DFT results

Within r2SCAN+rVV10, C18H18Cl2N2 in P21/c is found to have an energy above the convex hull of 238 meV per atom, a cohesion energy of 4.88 eV per atom and a calculated density of 1.41 g/cm3.

BaAgAuSb2 in I-4m2 was studied in r2SCAN+rVV10, where its lightness in the CIE L*a*b* color space equals 75, its a* equals 1, its b* coordinate in CIELAB colour space equals -2 and its chroma (C*_ab) equals 2.

Within PBE+D3, Reuss's bound, as under hydrostatic pressure, Mn3O4 in I41/amd (remark: D3 may have made this false) is found to have a B_0 of 123 GPa. Measurements on it find a bulk modulus of 137.4 GPa.

PbCdInBr5 in C2/c was studied in r2SCAN+rVV10, where its ΔE_f equals -0.89 eV per atom.